Calculations on HfBeSi (P-6m2) with r2SCAN+rVV10, from the Fermi surface yield an average plasma frequency ω<sub>p</sub> of 2.71 eV.

With r2SCAN shifted to the HSE06 gap + SOC, we obtain for orthorhombic PbAg<sub>2</sub>GeS<sub>4</sub> (No. 40) a refractive index in the long-wavelength limit of 2.77, an electronic part of the relative permittivity (ε<sub>el</sub>) of 7.67, a refractive index n (λ = 589 nm) of 3.17, an optical anisotropy Δn in the long-wavelength limit of 0.066, a Δn(589 nm) of 0.156 and a direct optical absorption onset E<sub>onset</sub> at 1 μm⁻¹ of 2.00 eV.